Calculated properties

formula & space group & method & result \\
\hline
IrAuS$_{4}$ (iridium gold sulfide) & P2/m & MACE-MPA-0 (machine-learned potential) & unit cell volume 115.4 Å³; number of atoms in the cell 6 \\
K$_{2}$MgSnS$_{4}$ (potassium magnesium tin sulfide) & I-42m & r2SCAN+D3(BJ)-ATM & unit cell volume 392.0 Å³; number of formula units Z 2 \\
Cr2 Mg1 O8 Pb1 & P-3m1 & r2SCAN & unit cell volume (12 atoms) 175.0 Å³ \\
W-Ru-Al compound W$_{2}$Ru$_{3}$Al$_{3}$ & Amm2 & PET-OMAD-S (machine-learned potential) & unit cell volume (Z = 2) 227.8 Å³ \\
Nb-Ir compound Nb$_{3}$Ir & Pm-3n & r2SCAN & unit cell volume 136.6 Å³; number of formula units Z 2 \\
Na2SrGeS4 & I-42m & PBEsol & unit cell volume (Z = 2) 377.6 Å³ \\
In$_{4}$BAsP$_{2}$Sb$_{2}$ & Cm & PBEsol & unit cell volume (Z = 2) 515.0 Å³ \\
AlW2Mo3 & Pm & SevenNet-0 (machine-learned potential) & unit cell volume 95.39 Å³; number of atoms in the cell 6 \\
AuIn2 & Fm-3m & r2SCAN & unit cell volume (Z = 4) 283.9 Å³; volume per atom 23.66 Å³ \\
Ta-Au compound TaAu$_{4}$ & I4/m & PBEsol & unit cell volume 169.1 Å³; number of formula units Z 2; volume per atom 16.91 Å³ \\
copper(I) cyanide & R3m & r2SCAN+rVV10 & unit cell volume (hexagonal axes, Z = 3) 133.4 Å³ \\
Zn$_{2}$BiSb$_{3}$ (zinc bismuth antimonide) & P4$_{1}$ & r2SCAN & unit cell volume (24 atoms) 771.8 Å³ \\
LiOCN & R3m & r2SCAN & unit cell volume (hexagonal axes) 129.2 Å³; number of atoms in the cell 12 \\
galena (lead(II) sulfide) & - & r2SCANh & unit cell volume (8 atoms) 212.6 Å³; volume per atom 26.58 Å³ \\
Sn(OH)Br & P2$_{1}$2$_{1}$2$_{1}$ & r2SCAN+rVV10 & unit cell volume (Z = 4) 297.0 Å³ \\
C$_{7}$H$_{7}$NO$_{2}$S$_{4}$ & P2$_{1}$/c & rVV10 & unit cell volume 1006 Å³; number of atoms in the cell 84 \\
FeSi$_{53}$ (iron silicide) & F-43m & r2SCAN & unit cell volume 4359 Å³; number of formula units Z 4; volume per atom 20.18 Å³ \\
zinc blende Si$_{0.5}$Ge$_{0.5}$ & F-43m & MS2 & unit cell volume (8 atoms) 171.2 Å³; volume per atom 21.40 Å³ \\
Rb$_{4}$CeAc$_{3}$O$_{8}$ (rubidium cerium actinium oxide) & R-3m & r2SCAN+U & unit cell volume (hexagonal axes) 1000 Å³; number of atoms in the cell 48; volume per atom 20.84 Å³ \\
germanium telluride & P6$_{3}$mc & LDA & unit cell volume (4 atoms) 128.5 Å³; volume per atom 32.13 Å³ \\
FeCrBr$_{4}$ (iron chromium bromide) & P2$_{1}$2$_{1}$2 & r2SCAN+U+rVV10 & unit cell volume (12 atoms) 307.3 Å³ \\
Cs$_{6}$Tl$_{4}$Ca$_{5}$Cl$_{20}$ (cesium thallium calcium chloride) & Imm2 & r2SCAN+rVV10 & unit cell volume 2264 Å³; number of atoms in the cell 70 \\
Li2O & Fm-3m & PBEsol & unit cell volume 96.42 Å³; number of atoms in the cell 12 \\
La$_{7}$YAg$_{8}$O$_{16}$ (lanthanum yttrium silver oxide) & R-3m & B3LYP & unit cell volume (hexagonal axes) 1890 Å³; number of formula units Z 3 \\
tetragonal zirconium trialuminide & - & SevenNet-0 (machine-learned potential) & unit cell volume (16 atoms) 279.7 Å³ \\
Ba$_{2}$Mn$_{3}$O$_{5}$ (barium manganese oxide) & C2/m & PBE+U & unit cell volume (20 atoms) 310.2 Å³ \\
Nb-Ru-Sn compound Nb$_{2}$Ru$_{3}$Sn$_{2}$ & R3m & MACE-MPA-0 (machine-learned potential) & unit cell volume (hexagonal axes) 370.1 Å³; number of atoms in the cell 21; volume per atom 17.62 Å³ \\
Tl2Te5 & I4/m & PBE & unit cell volume (14 atoms) 524.1 Å³ \\
Nb2VN3 & C2/m & r2SCAN & unit cell volume 239.8 Å³; number of formula units Z 4 \\
CdZnSiTe$_{4}$ & Aem2 & PBEsol & unit cell volume 875.4 Å³; number of atoms in the cell 28 \\
potassium ferrite & Pbca & HSE06+D3 & unit cell volume (64 atoms) 972.8 Å³; volume per atom 15.20 Å³ \\
KCuCl2 & I-42d & PBEsol & unit cell volume (16 atoms) 373.6 Å³ \\